DFT results

formula  symmetry  functional  result
NbAs6O12  R-3  r²SCAN  unit cell volume (hexagonal axes, Z = 3) 853.2 Å³
V4GeSn3  Cm  r²SCAN  unit cell volume (16 atoms) 318.0 Å³; volume per atom 19.88 Å³
FrInO2  I-42d  SCAN+rVV10  cell volume 341.9 Å³; number of formula units Z 4; volume per atom 21.37 Å³
GaAlS3  R32  MACE-MPA-0+D3(BJ) (machine-learned potential)  volume of the conventional unit cell (hexagonal axes) 529.2 Å³; number of formula units Z 6
Ruddlesden-Popper Ba2SnO4  -  PBE  volume of the conventional unit cell 236.8 Å³; number of formula units Z 2
Al6 Ge2 Rh6 Si1  No. 148  HSE06  unit-cell volume (hexagonal axes, 45 atoms) 675.7 Å³
L12 ZrIr3  Pm-3m  OFR2  conventional cell volume (4 atoms) 61.29 Å³
La1 P1 Sb5 Y5  No. 8  PBEsol  unit cell volume 677.5 Å³; number of atoms in the cell 24; volume per atom 28.23 Å³